Simulation summary

With HSE06+SOC, we obtain for Zr$_{2}$SeS$_{3}$ in Pmn2$_{1}$, No. 31 a n$_{i}$(900 K) of 2.7e+16 per cm³.
Calculations on Al$_{2}$SbP in I$\bar{4}$2d, No. 122 with HSE06+SOC yield a n$_{i}$(900 K) of 1.9e+15 per cm³.
With r²SCAN+SOC, we obtain for LiAs in P21/c (remark: The undoped crystal's own electrons and holes change the coefficient by 10 μV/K or more up to 10¹⁹ per cm³ at 900 K, and the second set's often at heavier doping and lower temperature too. Those values hang on the gap, and on giving electrons and holes the same relaxation time. r2SCAN usually makes a gap too narrow. HSE06 gives these bands a gap of 0.98 eV) a n$_{i}$(600 K) of 8e+16 per cm³ and a n$_{i}$(900 K) of 1.6e+18 per cm³.
Calculations on CrSr$_{3}$N$_{3}$ in P6$_{3}$/m, No. 176 with r²SCAN+SOC (remark: The undoped crystal's own electrons and holes change the coefficient by 10 μV/K or more up to 10²⁰ per cm³ at 300 K, up to 10²¹ at 600 K and up to 10²¹ at 900 K, and the second set's often at heavier doping and lower temperature too. Those values, of which some even have their sign reversed, hang on the overlap, and on giving electrons and holes the same relaxation time. r2SCAN can close a real gap. HSE06 gives these bands no gap) yield a n$_{i}$(300 K) of 2.3e+20 per cm³, a n$_{i}$(600 K) of 3.1e+20 per cm³ and a n$_{i}$(900 K) of 4.1e+20 per cm³.
With r²SCAN+SOC, we obtain for CsPdCl3 in Ibam (remark: The undoped crystal's own electrons and holes change the coefficient by 10 μV/K or more up to 10¹⁸ per cm³ at 900 K, and the second set's often at heavier doping and lower temperature too. Those values hang on the gap, and on giving electrons and holes the same relaxation time. r2SCAN usually makes a gap too narrow. HSE06 gives these bands a gap of 3.05 eV; The holes are so heavy that they may hop rather than move in bands, which the calculation assumes) a n$_{i}$(900 K) of 5.8e+16 per cm³.
With r²SCAN+SOC, we obtain for Zn3GaRhO6 in R3m (remark: The undoped crystal's own electrons and holes change the coefficient by 10 μV/K or more up to 10¹⁸ per cm³ at 600 K and up to 10¹⁹ at 900 K, and the second set's often at heavier doping and lower temperature too. Those values, of which some even have their sign reversed, hang on the gap, and on giving electrons and holes the same relaxation time. r2SCAN usually makes a gap too narrow. HSE06 gives these bands a gap of 2.30 eV; The holes are so heavy that they may hop rather than move in bands, which the calculation assumes) a n$_{i}$(600 K) of 3.3e+16 per cm³ and a n$_{i}$(900 K) of 8.3e+17 per cm³.
Calculations on Cd$_{2}$TeSe in R3m, No. 160 with HSE06+SOC yield a n$_{i}$(600 K) of 4.9e+15 per cm³ and a n$_{i}$(900 K) of 1.3e+17 per cm³.
Calculations on SnInCuS$_{4}$ thiospinel in Imma, No. 74 with r²SCAN+SOC (remark: The undoped crystal's own electrons and holes change the coefficient by 10 μV/K or more up to 10¹⁸ per cm³ at 600 K and up to 10¹⁹ at 900 K, and the second set's often at heavier doping and lower temperature too. Those values, of which some even have their sign reversed, hang on the gap, and on giving electrons and holes the same relaxation time. r2SCAN usually makes a gap too narrow. HSE06 gives these bands a gap of 1.32 eV) yield a n$_{i}$(600 K) of 2.2e+17 per cm³ and a n$_{i}$(900 K) of 4.4e+18 per cm³.
With r²SCAN+SOC, we obtain for antiperovskite PbSc$_{3}$B (remark: The undoped crystal's own electrons and holes change the coefficient by 10 μV/K or more up to 10²¹ per cm³ at 300 K, up to 10²¹ at 600 K and up to 10²¹ at 900 K, and the second set's often at heavier doping and lower temperature too. Those values hang on the overlap, and on giving electrons and holes the same relaxation time. r2SCAN can close a real gap. HSE06 gives these bands no gap) a n$_{i}$(300 K) of 2.7e+20 per cm³, a n$_{i}$(600 K) of 4.3e+20 per cm³ and a n$_{i}$(900 K) of 6.2e+20 per cm³.
With HSE06+SOC, we obtain for HfIr3B4 in P63/m a n$_{i}$(300 K) of 2e+21 per cm³, a n$_{i}$(600 K) of 2.1e+21 per cm³ and a n$_{i}$(900 K) of 2.2e+21 per cm³.
With r²SCAN+SOC, we obtain for ZrBr in R$\bar{3}$m, No. 166 (remark: The undoped crystal's own electrons and holes change the coefficient by 10 μV/K or more up to 10²⁰ per cm³ at 300 K, up to 10²⁰ at 600 K and up to 10²⁰ at 900 K, and the second set's often at heavier doping and lower temperature too. Those values, of which some even have their sign reversed, hang on the gap, and on giving electrons and holes the same relaxation time. r2SCAN usually makes a gap too narrow. HSE06 gives these bands a gap of 0.13 eV) a n$_{i}$(300 K) of 9.1e+19 per cm³, a n$_{i}$(600 K) of 2.1e+20 per cm³ and a n$_{i}$(900 K) of 3.3e+20 per cm³.
Calculations on CuSbS$_{3}$ in R$\bar{3}$, No. 148 with r²SCAN+SOC (remark: The undoped crystal's own electrons and holes change the coefficient by 10 μV/K or more up to 10¹⁸ per cm³ at 300 K, up to 10¹⁹ at 600 K and up to 10²⁰ at 900 K, and the second set's often at heavier doping and lower temperature too. Those values, of which some even have their sign reversed, hang on the gap, and on giving electrons and holes the same relaxation time. r2SCAN usually makes a gap too narrow. HSE06 gives these bands a gap of 0.86 eV) yield a n$_{i}$(300 K) of 4.3e+16 per cm³, a n$_{i}$(600 K) of 3.4e+18 per cm³ and a n$_{i}$(900 K) of 2.1e+19 per cm³.
With HSE06+SOC, we obtain for Bi$_{2}$O$_{2}$Te in I4/mmm, No. 139 a n$_{i}$(300 K) of 6.5e+18 per cm³, a n$_{i}$(600 K) of 2.7e+19 per cm³ and a n$_{i}$(900 K) of 5.8e+19 per cm³.
With HSE06+SOC, we obtain for Ga$_{2}$CuAsS$_{2}$ in I$\bar{4}$m2, No. 119 a n$_{i}$(600 K) of 3.1e+14 per cm³ and a n$_{i}$(900 K) of 2.8e+16 per cm³.